* Sc4Co2RuSn in R-3m: r²SCAN elastic constant (C11) 171 GPa, elastic constant (C12) 74.1 GPa, elastic constant (C13) 54.3 GPa, elastic constant (C33) 190 GPa, elastic constant (C44) 61.2 GPa, elastic constant (C14) -8.6 GPa
* orthorhombic GaTeF in Pnnm: r2SCAN+rVV10 elastic constant (C11) 36.5 GPa, elastic constant (C12) 13.5 GPa, elastic constant (C13) 23.6 GPa, elastic constant (C22) 43.0 GPa, elastic constant (C23) 14.6 GPa, elastic constant (C33) 87.7 GPa
* monoclinic ordered Sn0.5Ge0.5Te in Pm: r2SCAN+rVV10 elastic constant (C46) 6.4 GPa
* orthorhombic Ba2SiS4 (barium thiosilicate) in Pnma: r2SCAN+rVV10 elastic constant (C44) 11.7 GPa, elastic constant (C55) 16.7 GPa, elastic constant (C66) 25.8 GPa